1. BeAl2SiN4 in I-42m: r²SCAN volume of the conventional unit cell 150.4 Å³, number of formula units Z 2
2. GeCuPF in P4/mmm: r²SCAN volume of the conventional unit cell 58.48 Å³, number of atoms in the cell 4
3. ZnRu<sub>4</sub>Hf<sub>5</sub> in P4/mmm: r²SCAN volume of the conventional unit cell (Z = 1) 170.1 Å³
4. TlPuF4 in P4/mmm: r2SCAN+U volume of the conventional unit cell 106.9 Å³, number of atoms in the cell 6, volume per atom 17.82 Å³
5. Nb2Cr2C3 in R-3m: r²SCAN volume of the conventional unit cell (hexagonal axes, 21 atoms) 233.9 Å³, volume per atom 11.14 Å³
6. KMgZnBO3Br2 in R3: GGA-PBEsol volume of the conventional unit cell (hexagonal axes) 609.0 Å³, number of atoms in the cell 27
7. HfSe<sub>2</sub> in I-42d: MACE-MPA-0 (machine-learned potential) volume of the conventional unit cell 406.6 Å³, number of atoms in the cell 12
8. HgMoCl5 in P-1: r2SCAN+U+rVV10 volume of the conventional unit cell (Z = 2) 394.5 Å³
9. zinc-blende AlAs: GFN1-xTB (tight binding) volume of the conventional unit cell 173.8 Å³, number of atoms in the cell 8
10. DyPt3B in P4mm: r²SCAN volume of the conventional unit cell 78.75 Å³, number of atoms in the cell 5
11. ordered BeHg<sub>0.5</sub>Zn<sub>0.5</sub>Te<sub>2</sub> in P3m1: SevenNet-0 (machine-learned potential) volume of the conventional unit cell 220.0 Å³, number of atoms in the cell 8
12. IrCo<sub>3</sub>Mo<sub>12</sub> in Fm-3: GGA-PBEsol volume of the conventional unit cell 919.4 Å³, number of formula units Z 4
13. MgAg4Zn2Ga in P4/mmm: optPBE-vdW volume of the conventional unit cell (8 atoms) 137.9 Å³
14. NiRu in R-3m: GGA-PBEsol volume of the conventional unit cell (hexagonal axes, Z = 3) 72.20 Å³
15. Cu<sub>2</sub>Li<sub>3</sub>Zr<sub>3</sub> in P-62m: PET-OMAD-S (machine-learned potential) volume of the conventional unit cell (8 atoms) 144.6 Å³, volume per atom 18.08 Å³
16. Tm2O3 in P-3m1: r²SCAN volume of the conventional unit cell 63.75 Å³, number of atoms in the cell 5
17. Au<sub>2</sub>Pd<sub>5</sub>Y in I4/mmm: r²SCAN volume of the conventional unit cell 267.2 Å³, number of atoms in the cell 16
18. SrO in P-3m1: r²SCAN volume of the conventional unit cell 342.8 Å³, number of atoms in the cell 20, volume per atom 17.14 Å³
19. BCT-ZnO: PBE+D3(BJ) volume of the conventional unit cell 101.6 Å³, number of formula units Z 4, volume per atom 12.70 Å³
20. C15 Al<sub>2</sub>Y: r²SCAN volume of the conventional unit cell (24 atoms) 484.6 Å³
21. Sn<sub>2</sub>Sc<sub>6</sub>N in Fm-3m: r²SCAN volume of the conventional unit cell (Z = 4) 722.5 Å³, volume per atom 20.07 Å³
22. AlV<sub>6</sub>SiC<sub>4</sub> in P-6m2: PET-OMat-S (machine-learned potential) volume of the conventional unit cell 130.0 Å³, number of atoms in the cell 12, volume per atom 10.83 Å³
23. FeCa<sub>2</sub>GeO<sub>6</sub> in P2<sub>1</sub>/c: r²SCAN volume of the conventional unit cell 211.6 Å³, number of atoms in the cell 20, volume per atom 10.58 Å³
24. KHCl<sub>2</sub> in Pnnm: r²SCAN volume of the conventional unit cell 225.1 Å³, number of formula units Z 2
25. AlRbPH in P6<sub>3</sub>mc: revTPSS volume of the conventional unit cell (Z = 2) 174.5 Å³
26. Ni3CdN in Pm-3m: SevenNet-l3i5 (machine-learned potential) volume of the conventional unit cell 57.13 Å³, number of formula units Z 1
27. ReMo<sub>2</sub>TiSe<sub>8</sub> in P-6m2: rev-vdW-DF2 volume of the conventional unit cell 249.3 Å³, number of atoms in the cell 12
28. RuSi in F-43m: r²SCAN volume of the conventional unit cell (Z = 4) 147.7 Å³, volume per atom 18.46 Å³
29. Y2AgAuTe in Amm2: HSE volume of the conventional unit cell (10 atoms) 266.8 Å³
30. D03 GaFe<sub>3</sub>: HSE volume of the conventional unit cell (16 atoms) 206.2 Å³
31. Gd3Ga5O12 in Ia-3d: GGA-PBEsol volume of the conventional unit cell 1886 Å³, number of atoms in the cell 160
32. Rb<sub>4</sub>O<sub>6</sub> in P1: r2SCAN+rVV10 volume of the conventional unit cell (20 atoms) 378.8 Å³